Simulation summary

Formula & Space group & Case & Functional & Remark & Result \\
\hline
orthorhombic InBaF5 & Immm, orthorhombic & - & r2SCAN & - & gap slope with pressure 35.2 meV/GPa; calculated gap slope with log volume -1.98 eV; calculated least direct gap slope with log volume -4.62 eV; hydrostatic bulk modulus 56.1 GPa \\
tetragonal AlAg5 & P4/mmm, tetragonal & at 3 GPa & HSE06 & - & lowest optical phonon at the zone centre (negative if imaginary) 61.05 cm⁻¹ \\
tetragonal Ni2ErB2C & I4/mmm, tetragonal & - & r2SCAN & - & permittivity at 633 nm (ε1) 1.4; permittivity at 633 nm (ε2) 18 \\
ThOF2 & Pmmn & - & HSE06 & - & lowest optical phonon at the zone centre (negative if imaginary) 25.76 cm⁻¹ \\
hexagonal AlZn2Pt & P63/mmc, hexagonal & neutral Pt-on-Zn antisite (Pt_Zn), 32-atom cell, from the pure elements & vdW-DF-cx & doubtful: it includes the strain energy of another functional's geometry & formation energy -0.41 eV \\
monoclinic Ga2Ni7O10 & Cm, monoclinic & - & r2SCAN+U & - & density 6.50 g/cm³; energy above competing phases 38 meV/atom \\
monoclinic FeRbS2 & C2/c, monoclinic & - & r2SCAN+rVV10 & - & elastic constant (C11) 36.7 GPa; elastic constant (C12) 13.9 GPa; elastic constant (C13) 15.6 GPa; elastic constant (C22) 33.7 GPa; elastic constant (C23) 8.4 GPa; elastic constant (C33) 70.6 GPa \\
Ba4PoTe3 & Pm-3m & +2.4% biaxial strain in the (001) plane & r2SCAN+D4 & - & static dielectric constant 12.7 \\
rhombohedral BiTlK2F6 & R3, rhombohedral & - & r2SCAN & - & field gradient Vzz (Tl) -0.74 ×10²¹ V/m²; field gradient's asymmetry (Tl) 0.00; field gradient Vzz (Bi) -16.3 ×10²¹ V/m²; field gradient's asymmetry (Bi) 0.00; quadrupole coupling size (Bi) 167 MHz; highest NQR line (Bi) 27.8 MHz \\
monoclinic CaSr2Ba3Te6 & C2/m, monoclinic & hole carriers & r2SCAN with spin–orbit coupling & - & Seebeck coefficient at 600 K (doping 1e+18 per cm³) 565 μV/K; Seebeck coefficient at 600 K (doping 1e+19 per cm³) 368 μV/K; Seebeck coefficient at 600 K (doping 1e+20 per cm³) 184 μV/K; Seebeck coefficient at 600 K (doping 1e+21 per cm³) 56 μV/K \\
GaN & - & Sn–C complex (Sn_Ga–C_N) & HSE06 & shallow levels aren't counted & highest stable charge 1 e; lowest stable charge 0 e \\
tetragonal W7Ta & P4/mmm, tetragonal & +2% biaxial strain in the (100) plane & HSE06 & - & density of states within about 0.2 eV of the Fermi level 0.251 states/eV per atom \\
cubic MgAl2O4 (100) grown on spinel ZnCr2O4 (100) & - & - & r2SCAN+rVV10 & - & shortest distance across 1.90 Å \\
orthorhombic Al2SrS4 & Fddd, orthorhombic & Mn at the Al position (Mn_Al), site 32h at 0.08 0.3 0.25 & r2SCAN with HSE06 band edges & further charges may be stable & zero phonon line (electron capture at charge 0) 3.01 eV; relaxation energy (electron capture at charge 0) 0.66 eV; mean phonon energy (electron capture at charge 0) 36 meV; lower bound on the Huang Rhys factor (electron capture at charge 0) 18.2; emission peak if radiative (electron capture at charge 0) 2.35 eV \\
triclinic GaPSe3S & P1, triclinic & - & r2SCAN & signs depend on the cell's orientation & second-harmonic coefficient (d14) 38.1 pm/V; second-harmonic coefficient (d31) -21.3 pm/V; second-harmonic coefficient (d32) 18.2 pm/V; second-harmonic coefficient (d22) 11.0 pm/V; second-harmonic coefficient (d13) 10.5 pm/V; second-harmonic coefficient (d11) 9.54 pm/V \\
monoclinic NiLi2O3 & C2/m, monoclinic & - & r2SCAN+U with spin–orbit coupling & - & undoped Seebeck coefficient with scattering by density of states (900 K) -435 μV/K \\
tetragonal NiUC2 & P4/nmm, tetragonal & - & r2SCAN & - & permittivity at 633 nm (ε1) 3.2; permittivity at 633 nm (ε2) 21 \\
α-TeO2 & P41212, tetragonal & Al at the Te position (Al_Te), in the growth that favours it most & r2SCAN with HSE06 band edges & further charges may be stable & formation energy with Fermi level at valence band top (charge -1) 3.60 eV \\
orthorhombic Ag5CuHf6 & Cmm2, orthorhombic & - & HSE06 & - & calculated band gap 0.00 eV \\
monoclinic AgLa2Si(010) & P21/m, monoclinic & 6.6 Å film & r2SCAN & - & mean distance to the nearest neighbour 2.979 Å; distance between the film's outermost nuclei 4.753 Å; shortest distance between two atoms 2.679 Å \\
NpPO4 & P21/c & - & r2SCAN+U & - & mean Bader basin volume (Np) 17.9 Å³; mean Bader basin volume (P) 2.7 Å³; mean Bader basin volume (O) 13.7 Å³ \\
tetragonal GaTi4P & P4/mcc, tetragonal & - & r2SCAN & - & permittivity at 633 nm (ε1) 0.66; permittivity at 633 nm (ε2) 22 \\
orthorhombic Zr4GeP2 & Cmcm, orthorhombic & - & r2SCAN & - & mean Bader basin volume (Zr) 16.1 Å³; mean Bader basin volume (Ge) 28.1 Å³; mean Bader basin volume (P) 23.4 Å³ \\
monoclinic CdLi2GeSe2Te2 & C2, monoclinic & - & PBEsol & - & calculated smallest direct gap 1.050 eV \\